{"compound": "W2SiC", "space_group": "P4/mmm, no. 123", "method": "PET-OMAD-S (machine-learned potential)", "unit cell volume [Å³]": 51.63, "number of formula units Z": 1, "volume per atom [Å³]": 12.91}
{"compound": "rock-salt YSe", "space_group": "Fm-3m", "method": "DFT (LDA)", "unit-cell volume (Z = 4) [Å³]": 179.0, "volume per atom [Å³]": 22.38}